First-principles data

## Ca₃Mg₃Zn in P2₁/m, no. 11
r2SCAN results
energy above the hull (EAH): 97 meV atom⁻¹
energy of cohesion: 1.90 eV/atom
D(EF): 0.56 per eV per atom
γ_band: 9.24 mJ/(mol K²)
ρ_calc: 2.13 g/cm³

## Sc₂Pd₂Au in C2/c, no. 15
r2SCAN results
energy above the hull (EAH): 71 meV atom⁻¹
energy of cohesion: 4.77 eV/atom
D(EF): 0.52 per eV per atom
γ_band: 6.15 mJ/(mol K²)
ρ_calc: 9.25 g/cm³
E_form (SOC): -0.845 eV/atom

## Li₄MoO₅ in P1̄, no. 2
r2SCAN results
heat capacity at constant volume (50 K): 13 J/(mol K)
heat capacity at constant volume (100 K): 57 J/(mol K)
heat capacity at constant volume (200 K): 140 J/(mol K)
heat capacity at constant volume (298 K): 185 J/(mol K)
heat capacity at constant volume (600 K): 229 J/(mol K)
heat capacity at constant volume (1000 K): 242 J/(mol K)

## Ti4VIr5 in Pmmm
r2SCAN results
energy above the hull (EAH): 46 meV atom⁻¹
energy of cohesion: 6.76 eV/atom
D(EF): 0.56 per eV per atom
γ_band: 13.2 mJ/(mol K²)
ρ_calc: 13.68 g/cm³
E_form (SOC): -0.856 eV/atom

## SrAl₂C₂ in P3̄m1, no. 164
PET-OMAD-S (machine-learned potential) results
standard entropy at 298.15 K: 88.00 J/(mol K)

## BaPdScS₃ in Cmcm, no. 63
r2SCAN results
energy above the hull (EAH): 119 meV atom⁻¹
energy of cohesion: 4.90 eV/atom
D(EF): 0.60 per eV per atom
γ_band: 8.52 mJ/(mol K²)
ρ_calc: 4.86 g/cm³

## Fe5B2Ga in I4/mcm
PBEsol+DMFT results
electronic specific heat coefficient: 90.48 mJ/(mol K²)

## a-Ta₄W₄SiC
r2SCAN results
remark: a learned potential made the glass
total DOS at the Fermi level: 0.56 per eV per atom
Sommerfeld constant from the bare density of states: 1.6 ×10⁻⁴ k_B/K per atom

## SrPd₄Si₄ in P4₂/nmc, no. 137
r2SCAN results
energy above the hull (EAH): 49 meV atom⁻¹
energy of cohesion: 4.71 eV/atom
D(EF): 0.30 per eV per atom
γ_band: 6.48 mJ/(mol K²)
ρ_calc: 6.85 g/cm³

## GdMgAg in P6̄2m, no. 189
r2SCAN results
energy above the hull (EAH): 0.0 meV atom⁻¹
D(EF): 0.64 per eV per atom
γ_band: 4.56 mJ/(mol K²)
ρ_calc: 6.69 g/cm³

## ZrRu₂N in P4/nmm, no. 129
PBEsol+DMFT results
electronic specific heat coefficient: 15.808 mJ/(mol K²)

## BaHf2CuP4 in Cmcm
r2SCAN results
energy above the hull (EAH): 52 meV atom⁻¹
energy of cohesion: 5.09 eV/atom
D(EF): 0.31 per eV per atom
γ_band: 5.84 mJ/(mol K²)
ρ_calc: 6.79 g/cm³
E_form (SOC): -1.063 eV/atom

## Ru₂Si in Pnma, no. 62
r2SCAN results
heat capacity at constant volume (50 K): 11.7 J/(mol K)
heat capacity at constant volume (100 K): 35.7 J/(mol K)
heat capacity at constant volume (200 K): 59.4 J/(mol K)
heat capacity at constant volume (298 K): 66.9 J/(mol K)
heat capacity at constant volume (600 K): 72.6 J/(mol K)
heat capacity at constant volume (1000 K): 74.1 J/(mol K)

## Ni₅Ir₄Ga₄ in I4/m, no. 87
r2SCAN results
energy above the hull (EAH): 49 meV atom⁻¹
energy of cohesion: 5.11 eV/atom
D(EF): 0.61 per eV per atom
γ_band: 18.6 mJ/(mol K²)
ρ_calc: 13.51 g/cm³
E_form (SOC): -0.253 eV/atom

## VRh₆Al in P4/mmm, no. 123
r2SCAN results
energy above the hull (EAH): 30 meV atom⁻¹
energy of cohesion: 5.59 eV/atom
D(EF): 0.67 per eV per atom
γ_band: 12.64 mJ/(mol K²)
ρ_calc: 10.67 g/cm³

## BaPd6Ga4 in P-6m2
r2SCAN results
energy above the hull (EAH): 20 meV atom⁻¹
energy of cohesion: 4.15 eV/atom
D(EF): 0.41 per eV per atom
γ_band: 10.8 mJ/(mol K²)
ρ_calc: 9.27 g/cm³

## ZrTaV₂Ge₂ in P4mm, no. 99
PBEsol+DMFT results
electronic specific heat coefficient: 7.446 mJ/(mol K²)

## YPt₂CuGa in I4̄m2, no. 119
r2SCAN results
energy above the hull (EAH): 78 meV atom⁻¹
energy of cohesion: 5.29 eV/atom
D(EF): 0.40 per eV per atom
γ_band: 4.75 mJ/(mol K²)
ρ_calc: 11.45 g/cm³
E_form (SOC): -0.820 eV/atom

## Zr₆TiNb in I4/mmm, no. 139
r2SCAN results
energy above the hull (EAH): 91 meV atom⁻¹
energy of cohesion: 5.57 eV/atom
D(EF): 1.40 per eV per atom
γ_band: 26.48 mJ/(mol K²)
ρ_calc: 6.51 g/cm³

## Cr₇Pb in I4/mmm, no. 139, on the lattice of Cr7Ga
PBEsol+DMFT results
electronic specific heat coefficient: 18.864 mJ/(mol K²)

## Sr₂Pd₂Al₃ in C2/m, no. 12
r2SCAN results
energy above the hull (EAH): 8 meV atom⁻¹
energy of cohesion: 3.89 eV/atom
D(EF): 0.43 per eV per atom
γ_band: 7.07 mJ/(mol K²)
ρ_calc: 4.93 g/cm³

## Sc3Fe2Ge7 in Cmmm
r2SCAN results
energy above the hull (EAH): 143 meV atom⁻¹
energy of cohesion: 4.38 eV/atom
D(EF): 0.50 per eV per atom
γ_band: 14.2 mJ/(mol K²)
ρ_calc: 6.14 g/cm³

## Bi₂Pd in Fm3̄m, no. 225
r2SCAN results
minimum optical phonon frequency ω_min at the Γ point (imaginary modes negative): 87.19 cm⁻¹
average linear thermal expansion coefficient at 300 K: 14.33 ×10⁻⁶ K⁻¹
mean Gruneisen parameter ⟨γ⟩ (300 K): 2.255
Cp at 300 K: 76.68 J/(mol K)
standard entropy at 298.15 K: 148.65 J/(mol K)

## 3R-tungsten disulfide (WS2)
r2SCAN+rVV10 results
vibrational contribution to the entropy at 50 K: 4.8 J/(mol K)
vibrational contribution to the entropy at 100 K: 16.5 J/(mol K)
vibrational contribution to the entropy at 200 K: 43.8 J/(mol K)
vibrational contribution to the entropy at 298 K: 66.9 J/(mol K)
vibrational contribution to the entropy at 600 K: 114.6 J/(mol K)
vibrational contribution to the entropy at 1000 K: 151.8 J/(mol K)
experimental value: WS2 (C7, P63/mmc): standard entropy = 64.9 J/(mol K) (298.15 K)